{"formula": "FrLaHgSe₃", "sg": "No. 63", "xc": "r2SCAN+rVV10", "computed energy band gap [eV]": 1.8}